Computed values

Within DFT (r2SCAN), CrW5Ta6 [Immm, no. 71] is found to have a volume of 16.6 Å³/atom.